Formula, Symmetry, Functional, Specific isochoric heat capacity c_v at T = 298 K [J g⁻¹ K⁻¹]
CuCsO, Cmcm, r²SCAN+rVV10, 0.309
Na2SiO3, Cmc21, r2SCAN, 0.890
VY3O6, Cmc21, r²SCAN+U, 0.481
Sn2Zn2SbP3, C2, r²SCAN+rVV10, 0.313
ScBa2O3F, I4mm, r2SCAN, 0.390
SnZnCu2SeS3, P1, r2SCAN, 0.379
Ba5TeS4, C2/m, r²SCAN+rVV10, 0.256
hexagonal CdTe, -, r²SCAN+rVV10, 0.203